Task: estimate the r²SCAN+rVV10 result for LiCd$_2$Al$_5$Te$_{10}$ in C2.
Answer: magnetic moment per formula unit 0.00 μB

Task: estimate the GGA-PBE result for cesium oxide in P2$_1$/c.
Answer: total spin moment per formula unit 0.00 μB

Task: estimate the r²SCAN result for TiCu in Pmma (remark: doubtful: it relaxed to a cell whose proportions differ from the given one's by over 8%).
Answer: net moment 0.84 μB/formula unit

Q: What does r²SCAN+rVV10 give for Li$_3$TaSe$_4$ in C2/c?
A: The magnetic moment is 0.00 μB/formula unit.

Q: What does r²SCAN+U give for CuAuVO$_5$ in C2/m?
A: The net magnetic moment is 0.00 μB/formula unit.

Task: estimate the HISS result for GdCoPb$_5$ in P4/mmm (remark: another spin order may be lower).
Answer: net magnetic moment 8.97 μB per formula unit

Q: What does r²SCAN give for TaMnPd$_6$ in P4/mmm?
A: The total magnetic moment is 4.65 μB/formula unit.

Task: estimate the MS-B86bl result for Mg$_2$CoPtCu$_4$ in I4/mmm (remark: not the ground state).
Answer: total magnetic moment 1.62 μB/formula unit

Q: What does r²SCAN+U give for Tl$_4$Ni$_7$(PO$_4$)$_6$ in Cm?
A: The total magnetic moment is 0.00 μB per formula unit.

Q: What does r²SCAN give for Cu$_2$VAlO$_4$ in P$\bar{3}$m1 (remark: another spin order may be lower)?
A: The total spin moment is 2.0 μB/formula unit.

Task: estimate the r²SCAN result for Eu$_2$Ni$_2$Ir in Immm.
Answer: magnetic moment 13.5 μB/formula unit

Q: What does HSE06 give for Nb$_3$Ru$_4$Ni in I4/mmm (remark: another spin order may be lower)?
A: The magnetic moment is 1.04 μB/formula unit.

Task: estimate the r²SCAN+rVV10 result for orthorhombic terbium cobaltite (remark: 4f moments left out).
Answer: M$_{tot}$ per f.u. 0.00 μB

Q: What does GGA-PBE give for Ba$_2$ScUO$_6$ in Fm$\bar{3}$m?
A: The magnetic moment per formula unit is 1.0 μB.

Task: estimate the r²SCAN result for GdAg2 in I4/mmm.
Answer: total magnetic moment 0.00 μB/formula unit

Q: What does r²SCAN+U+rVV10 give for MnH2Br4 in P-1?
A: The total magnetic moment per formula unit is 0.00 μB.